First-principles data

Q: What does BLYP give for CdAlInS<sub>4</sub> (space group I-4)?
A: The volume of the unit cell (14 atoms) is 394.3 Å³ and the volume per atom is 28.16 Å³.

Task: estimate the r²SCAN result for BaRhGe3 (space group I4mm).
Answer: volume of the unit cell (10 atoms) 212.1 Å³

Task: estimate the r2SCAN+rVV10 result for Ni<sub>2</sub>SeBr<sub>2</sub> (space group P6<sub>3</sub>/mmc).
Answer: volume of the unit cell 202.9 Å³, number of formula units Z 2 and volume per atom 20.29 Å³

Q: What does r²SCAN give for YbZnPb (space group P6<sub>3</sub>mc)?
A: The volume of the unit cell is 144.4 Å³, the number of formula units Z is 2 and the volume per atom is 24.06 Å³.

Q: What does r²SCAN give for ordered Cd<sub>0.75</sub>Zn<sub>0.25</sub>Se (space group Amm2)?
A: The volume of the unit cell is 435.6 Å³ and the number of atoms in the cell is 16.

Q: What does r²SCAN give for Ca2N5NbW (space group Cmc21, no. 36)?
A: The volume of the unit cell is 490.0 Å³ and the number of atoms in the cell is 36.

Task: estimate the r2SCAN+rVV10 result for otavite (cadmium carbonate).
Answer: volume of the unit cell (hexagonal axes) 339.9 Å³ and number of atoms in the cell 30

Task: estimate the r2SCANh result for K<sub>2</sub>Rb<sub>3</sub>AuO<sub>2</sub>Te (space group Pmm2).
Answer: volume of the unit cell (9 atoms) 289.4 Å³